First-principles data

The (11-20) surface of BaSnF6 (space group R-3) (against: CdTe) was studied in HSE06, as a correction to r2SCAN+rVV10, where its E_vac − E_VBM (HSE06) equals 11.20 eV and its surface electron affinity χ calculated with HSE06 equals 3.63 eV. Gd2ScNbO7 (space group Imma) was studied in r²SCAN, where its min. optical phonon freq. equals -31 cm-1. Within HSE06+BSE, RuMg₂H₆ (space group Fm3̄m, #225) is found to have a n_BSE(589 nm) of 2.354. Within r2SCAN+rVV10 with HSE06 band edges, polar orthorhombic hafnia-type hafnium oxide (100) with a cobalt aluminide (110) overlayer is found to have a barrier height ΦBn of 2.17 eV. Within r²SCAN, PuOs2 (space group P63/mmc) is found to have a Bader volume averaged over Pu sites of 17.9 Å^3 and a Bader volume averaged over Os sites of 18.0 Å^3. Within rVV10, A15 Nb3Al (space group Pm-3n) is found to have a Nb spin magnetic moment ms of 0.00 μB. the dicalcium nitride/cadmium sulfide (0001) contact was studied in r2SCAN with HSE06 band edges (remark: this method failed its lab check), where its barrier height ΦBn equals -0.22 eV and its barrier height ΦBp equals 2.38 eV. Within LC-ωPBE, Li2MgZnAs2 (space group P-4m2) is found to have a calculated lowest direct bandgap of 5.760 eV. Within r²SCAN, gallia (Ga₂O₃) (space group Pbcn, #60) is found to have a vibrational free energy at 50 K of 72 meV/atom, a vibrational free energy at 100 K of 71 meV/atom, a vibrational free energy at 200 K of 64 meV/atom, a vibrational free energy at 298 K of 50 meV/atom, a vibrational free energy at 600 K of -26 meV/atom and a vibrational free energy at 1000 K of -182 meV/atom. Within r²SCAN, AlB₄N₅ (space group Imm2, #44) (at 6 GPa) is found to have a volume per atom of 6.6 Å³/atom. Within r2SCAN with HSE06 band edges, the dinickel silicide/AlGaAs₂ (110) contact (remark: this method failed a lab check: a barrier's change between two contacts on one III–V crystal; this method failed a lab check: a barrier's change between two nitrides or other such compounds on Si or Ge) is found to have a barrier height ΦBn of 0.83 eV and a barrier height ΦBp of 0.91 eV. Within WC, CuSrO₂ (space group Cmcm, #63) (-3.6% uniaxial strain along [001]) is found to have a D(E) averaged from about 0.2 eV below to about 0.2 eV above EF of 0.173 states/eV per atom, a strain-induced change in total energy of 12.48 meV/atom and an axial stress under uniaxial loading (tensile positive) of -8.092 GPa. Within r2SCAN+rVV10, LiRhI4 (space group C2/m) is found to have a Bader volume averaged over Li sites of 3.9 Å^3, a Bader volume averaged over Rh sites of 16.6 Å^3 and a Bader volume averaged over I sites of 39.8 Å^3. Within r²SCAN, CuSc₃Se (space group Cmcm, #63) is found to have a worst-axis ρ0λ of 36.7 ×10⁻¹⁶ Ω m². C₂₀H₁₃N₃OS (space group P1̄, #2) was studied in r2SCAN+rVV10, where its electron density-of-states effective mass equals 8.6 m0, its effective DOS Nc (T = 300 K) equals 6.3e+20 cm⁻³, its energy difference between the first and second conduction bands equals 0.00 eV, its hole eff. mass equals 4.5 m0, its hole DOS effective mass equals 7.9 m0 and its valence band effective density of states Nv at 300 K equals 5.6e+20 cm⁻³. Ga2SiSe (space group I-42d) was studied in r²SCAN, where its maximum TSM electromechanical coupling k² equals 2.7 %, its thin-film piezo coefficient e31f (max.) equals 0.40 C m⁻² and its energy-harvesting figure of merit FOM_max equals 1.3 GPa. Within r2SCAN+rVV10, R-3m PtCoO2(0001) on I4/mmm TiAl3(112) is found to have a work of separation (WoS) of 6.82 J/m2, a minimum distance across the interface d_min of 2.52 Å and a ΔΦ (PtCoO₂ relative to TiAl₃) of 1.02 eV. Within r2SCAN+rVV10, a-Ta-Ge-O (cation ratio Ta:Ge = 52:48) (remark: a learned potential made the glass) is found to have a dens. of 5.78 g/cc. MgPd3P2 (space group C2/m) was studied in r²SCAN, where its Pd 4d orbital occupancy per atom equals 9.2, its occupied Pd 4d band centre relative to EF equals -3.85 eV, its P 3p orbital occupancy per atom equals 3.8 and its occupied P 3p band centre relative to EF equals -4.48 eV. amorphous Ni65Ti35 was studied in r²SCAN (remark: a learned potential made the glass; some cells are partly ordered; this method failed its lab check), where its κ_total(600 K) equals 8.79 W/m·K. Within r²SCAN, InHg₇S₆Cl₅ (space group P1̄, #2) is found to have a cohesive energy of 2.15 eV per atom. InAg₂Ca₂ (space group C2/c, #15) was studied in r²SCAN, where its principal component of the electric field gradient at the indium site equals -2.50 ×10²¹ V/m², its EFG asymmetry (In) equals 0.80, its magnitude of the In quadrupole coupling constant equals 46.6 MHz and its highest In NQR frequency equals 7.35 MHz. The (110) surface of AgGaGeO4 (space group I-4) (ending in O over Ge, from the bulk band edges) was studied in r²SCAN, where its surface ionization energy equals 7.41 eV. tantalum(IV) telluride (TaTe₂) (space group R3m, #160) was studied in r2SCAN+rVV10, where its principal component of the electric field gradient at the tantalum site equals -20.2 ×10²¹ V/m², its EFG asymmetry (Ta) equals 0.05, its magnitude of the Ta quadrupole coupling constant equals 1549 MHz and its highest Ta NQR frequency equals 332 MHz.